First-principles data

Calculations on VMo₂C₂ in No. 62 with r2SCAN meta-GGA yield a unit cell volume (Z = 4) of 221.0 Å³.

With DFT (PBEsol), we obtain for MgZn₃Si₄N₈ in No. 1 a unit cell volume of 165.9 Å³ and a number of atoms in the cell of 16.

Calculations on ScRhPtSn in No. 119 with r2SCAN meta-GGA yield a unit cell volume of 134.9 Å³ and a number of atoms in the cell of 8.

With r2SCAN meta-GGA, we obtain for CsRbInGaO₄ in No. 82 a unit cell volume of 299.0 Å³, a number of atoms in the cell of 16 and a volume per atom of 18.69 Å³.

Calculations on Nb₂O₂IBr₃ in No. 1 with HSE06+D3(BJ) yield a unit cell volume of 183.3 Å³, a number of formula units Z of 1 and a volume per atom of 22.92 Å³.

Calculations on CsLa3TeSe2 in P4/nmm with r2SCAN+rVV10 yield a unit cell volume (Z = 2) of 538.4 Å³.

With DFT-LDA, we obtain for Hg3Se2Te in Imm2 a unit cell volume (12 atoms) of 359.7 Å³.

Calculations on Ti₃V₂N₃ in No. 139 with r2SCAN meta-GGA yield a unit cell volume (16 atoms) of 168.6 Å³.

Calculations on Zr4P3O in Cmmm with DFT-LDA yield a unit cell volume of 258.5 Å³ and a number of formula units Z of 2.

Calculations on PdIr₇N₁₆ in No. 1 with r2SCAN meta-GGA yield a unit cell volume of 221.3 Å³ and a number of formula units Z of 1.

With DFT (PBEsol), we obtain for Mg₇Sn in No. 187 a unit cell volume (Z = 1) of 179.8 Å³ and a volume per atom of 22.48 Å³.

Calculations on gallium antimonate in No. 14 with r2SCAN meta-GGA yield a unit cell volume (12 atoms) of 129.8 Å³.

Calculations on NaLi3S2 in Fd-3m with MACE-MPA-0 (machine-learned potential) yield a unit cell volume of 1671 Å³, a number of formula units Z of 16 and a volume per atom of 17.41 Å³.

With DFT (PBE), we obtain for In₂GaP₃ in No. 156 a unit cell volume (6 atoms) of 147.4 Å³ and a volume per atom of 24.57 Å³.

Calculations on moissanite-6H (silicon carbide) with DFT-LDA yield a unit cell volume (Z = 6) of 122.6 Å³.

With SCAN+rVV10, we obtain for 1T-chromium disulfide a unit cell volume of 48.36 Å³ and a number of formula units Z of 1.

With r2SCAN meta-GGA, we obtain for AlGa₃Ti₂O₁₀ in No. 8 a unit cell volume of 349.2 Å³ and a number of formula units Z of 2.

Calculations on HfTiO₆ in No. 6 with HSE06+D3(BJ) yield a unit cell volume of 84.68 Å³, a number of formula units Z of 1 and a volume per atom of 10.59 Å³.

Calculations on Ag₃SbS₄ in No. 31 with r2SCAN meta-GGA yield a unit cell volume (16 atoms) of 387.4 Å³ and a volume per atom of 24.21 Å³.

With r2SCAN meta-GGA, we obtain for LuNbN₂ in No. 194 a unit cell volume (Z = 2) of 93.20 Å³.

Calculations on C in Fd-3m with DFT (PBEsol) yield a unit cell volume of 44.99 Å³ and a number of atoms in the cell of 8.

Calculations on MgAgCl₃ in No. 162 with DFT-LDA yield a unit cell volume of 209.8 Å³, a number of formula units Z of 2 and a volume per atom of 20.98 Å³.

Calculations on MgZnSeS in No. 156 with r2SCAN meta-GGA yield a unit cell volume of 91.20 Å³ and a number of formula units Z of 1.

Calculations on NaAsSe₂ in No. 13 with r2SCAN meta-GGA yield a unit cell volume (Z = 2) of 196.0 Å³ and a volume per atom of 24.50 Å³.